Calculated properties

r2SCAN+rVV10 predicts that La3Ge2Br3 [C2/m] has a unit-cell volume (32 atoms) of 952.3 Å³.